First-principles data

Nb6SnS8 (P-3), O substituting for S (OS) (6-fold site), 1 in 16
functional: MACE-MPA-0 (machine-learned potential)
energy of substitution: -0.69 eV

Zr2InC (R-3m), Mg substituting for In (MgIn), 1 in 7
functional: GGA-PBEsol
energy of substitution: 0.95 eV

Sc4PtCu2Al (R-3m), Ni substituting for Cu (NiCu), 1 in 8
functional: MS-PBEl
remark: doubtful: it includes the strain energy of another functional's geometry
energy of substitution: -0.22 eV

Ba2Nb5O9 (P4/mmm), Ra substituting for Ba, 1 in 4
functional: PET-MAD-S 1.6 (machine-learned potential)
energy of substitution: 0.32 eV

SnZnCrSe4 (Imma), Ge substituting for Sn (GeSn), 1 in 4
functional: HSE
energy of substitution: 0.19 eV

PdNi2B (Cmcm), Cl substituting for B, 1 in 6
functional: BEEF-vdW
energy of substitution: 2.81 eV

TiV5W2 (I4/mmm), Hf substituting for Ti (Hf_Ti), 1 in 4
functional: r²SCAN+D3(BJ)-ATM
energy of substitution: 0.70 eV

ScCuSnS3 (P21/m), Zn substituting for Cu, 1 in 6
functional: r²SCAN
energy of substitution: 0.42 eV